Compound & Symmetry & System & Theory & Remark & Result & experimental value \\
\hline
rhombohedral CdAl4As4S & No. 160 & - & r2SCAN & - & E_form -0.68 eV per atom & - \\
tetragonal La2Pt4GeAs3 & No. 115 & - & r2SCAN & - & Pt–As nearest-neighbor distance 2.48 angstrom; Pt–Ge nearest-neighbor distance 2.52 angstrom; La–Pt nearest-neighbor distance 3.32 angstrom & - \\
Li4Be3V3O12Cl & P-43n & - & r2SCAN+U & - & K0 58 GPa & - \\
tetragonal RuPd3Pt12 & No. 123 & - & r2SCAN & - & theoretical band gap 0.00 eV & - \\
orthorhombic Pd5Pt6Ag & No. 71 & - & r2SCAN & - & K0 213 GPa & - \\
rhombohedral In2O3 & No. 148 & shear strain of +1.5% between the [11-20] and [1-100] directions & r2SCAN & - & softest optical mode frequency at q = 0 (negative if unstable) 111.8 cm-1; average electronic part of the relative permittivity 4.253; orientationally averaged refractive index in the long-wavelength limit 2.062 & unstrained In2O3 (Ia-3): electronic permittivity = 4.08 (single crystal); unstrained In2O3 (cubic, Tl2O3 type, Ia-3): refractive index = 2.08 (at 589.3 nm) \\
tetragonal GdCu2Si2 & No. 139 & - & r2SCAN & - & gadolinium 5d density of states at the Fermi energy per eV per gadolinium atom 0.36; gadolinium 4f density of states at the Fermi energy per eV per gadolinium atom 0.038; copper 3d density of states at the Fermi energy per eV per copper atom 0.083; silicon 3p density of states at the Fermi energy per eV per silicon atom 0.23 & - \\
AlTa3N6 & C2/m & - & r2SCAN & - & density ρ 8.91 g/cm3; E_hull (compound itself excluded from the hull) 70 meV per atom; energy of cohesion 6.89 eV per atom & - \\
BaCa(CO3)2 & P21/m & - & r2SCAN & - & magnetic moment 0.00 μ_B/atom & - \\
orthorhombic ScGaGe & No. 65 & - & r2SCAN & - & color coordinate L* 81; a* coordinate in CIELAB color space 3; CIELAB b* (+ yellow, − blue) 0.00; metric chroma C*ab 3 & - \\
RbCsKCu3P2 & R3m & 1 + 1 superlattice & LDA & doubtful: it includes the strain energy of another functional's geometry & E_form -0.26 eV per atom & - \\
rhombohedral Mn3TiP6Te2O24 & No. 146 & - & r2SCAN+U & - & E above hull 103 meV per atom; density ρ 3.54 g/cm3; SOC-corrected formation energy -2.221 eV per atom & - \\